Simulation summary

At the r²SCAN with HSE06 band edges level, a nitrogen vacancy defect (Vac$_{\mathrm{N}}$) in MgCN$_2$ (P6$_3$/mmc, #194) (at the allowed chemical potentials that minimize its formation energy) shows a defect formation enthalpy with the Fermi energy at midgap of 1.44 eV. At the r²SCAN level, MgHfB$_4$ (P6/mmm, #191) shows a ΔE$_f$ of -0.61 eV/atom. According to r²SCAN+U, BaGa$_3$Cr$_9$O$_{19}$ (P6$_3$mc, #186) has a K/G of 1.95, a longitudinal wave speed c$_L$ of 7.52 km s⁻¹, a speed of sound (transverse waves) of 4.15 km s⁻¹, a Debye sound velocity v$_D$ of 4.63 km s⁻¹, a characteristic Debye temperature Θ of 630 K and a minimum lattice thermal conductivity of 1.8 W m⁻¹ K⁻¹. According to r²SCAN, La$_2$Hf$_2$O$_7$ (Cmc2$_1$, #36) has a powder SHG coefficient of 0.46 pm/V, a max. d$_{SHG}$ (all polarizations parallel) of 0.94 pm/V and a Miller's delta of 0.013 pm/V.